Calculated properties

optB88-vdW run on monoclinic AgAsO₃ (space group C2/m) finished: volume of the conventional unit cell (20 atoms) = 253.9 Å³
SevenNet-0+D3(BJ) (machine-learned potential) run on rhombohedral CTe₂ (space group R3̄m) (remark: doubtful: it relaxed to a cell whose proportions differ from the given one's by over 8%) finished: unit cell volume (hexagonal axes, Z = 3) = 353.1 Å³
DFT (r2SCAN) run on cubic F₆NpSn (space group Fm3̄m) finished: cell volume V = 755.8 Å³, number of formula units Z = 4
r²SCAN+rVV10 run on trigonal H₃I₅Rb₆Si (space group P3m1) finished: unit cell volume (Z = 1) = 586.8 Å³
SOGGA11 run on InGa2AlP4 (space group P-42m) finished: unit-cell volume = 173.7 Å³, number of formula units Z = 1, volume per atom = 21.71 Å³
EAM (force field) run on Fe3Co4Ni5 (space group Pmmm) finished: conventional cell volume (Z = 1) = 134.0 Å³
DFT (r2SCAN) run on tetragonal Bi₂MgPt₂Ti (space group I4̄2d) finished: unit-cell volume (24 atoms) = 523.0 Å³, volume per atom = 21.79 Å³
MACE-MPA-0 (machine-learned potential) run on orthorhombic Ni₂Pt (space group Cmcm) finished: cell volume V (Z = 4) = 151.7 Å³
PET-OMAD-S (machine-learned potential) run on trigonal Ca₂MgTe₃ (space group P3̄m1) finished: unit-cell volume = 175.1 Å³, number of formula units Z = 1
DFT (PBEsol) run on tetragonal HfN₂Zn (space group I4₁/amd) finished: volume of the conventional unit cell (Z = 4) = 177.9 Å³
hybrid DFT (HSE06) run on monoclinic O₃₃Ta₉Y₇ (space group Cm) finished: volume of the conventional unit cell = 1278 Å³, number of formula units Z = 2
MS0 run on rhombohedral CaSb₂Zr (space group R3m) finished: volume of the conventional unit cell (hexagonal axes, Z = 3) = 342.4 Å³